{"formula": "tetragonal Sr2Ir4SnSb3", "sg": "P-4m2", "xc": "DFT (r2SCAN)", "states at Fermi level with spin-orbit coupling [per eV per atom]": 0.40}
{"formula": "GaBi", "sg": "C2/m", "xc": "r2SCAN+rVV10", "states at Fermi level with spin-orbit coupling [per eV per atom]": 0.45}
{"formula": "hexagonal Zr9W4Ni", "sg": "P63/mmc", "xc": "DFT (r2SCAN)", "states at Fermi level with spin-orbit coupling [per eV per atom]": 0.89, "cohesive energy with spin-orbit coupling [eV/atom]": 6.18}
{"formula": "Ba12PtAu6", "sg": "R-3", "xc": "DFT (r2SCAN)", "states at Fermi level with spin-orbit coupling [per eV per atom]": 0.82}
{"formula": "monoclinic TaZn2Al5", "sg": "C2/m", "xc": "DFT (r2SCAN)", "states at Fermi level with spin-orbit coupling [per eV per atom]": 0.37, "cohesive energy with spin-orbit coupling [eV/atom]": 3.64}
{"formula": "tetragonal Y2IrAu", "sg": "P4/mmm", "xc": "DFT (r2SCAN)", "states at Fermi level with spin-orbit coupling [per eV per atom]": 0.55}
{"formula": "tetragonal Cu2AuGa", "sg": "P4/mmm", "xc": "DFT (r2SCAN)", "states at Fermi level with spin-orbit coupling [per eV per atom]": 0.29}
{"formula": "Ca2Pd4InSn", "sg": "P-3m1", "xc": "DFT (r2SCAN)", "states at Fermi level with spin-orbit coupling [per eV per atom]": 0.45}
{"formula": "NbV2Pt", "sg": "P42/mmc", "xc": "DFT (r2SCAN)", "states at Fermi level with spin-orbit coupling [per eV per atom]": 0.90, "cohesive energy with spin-orbit coupling [eV/atom]": 5.63}
{"formula": "LiFePt6", "sg": "Fm-3m", "xc": "DFT (r2SCAN)", "states at Fermi level with spin-orbit coupling [per eV per atom]": 0.68, "cohesive energy with spin-orbit coupling [eV/atom]": 5.00}
{"formula": "tetragonal AgAu9In2", "sg": "P4/mmm", "xc": "DFT (r2SCAN)", "states at Fermi level with spin-orbit coupling [per eV per atom]": 0.29}
{"formula": "trigonal Bi2Sn5S8", "sg": "P-3m1", "xc": "r2SCAN+rVV10", "states at Fermi level with spin-orbit coupling [per eV per atom]": 0.06}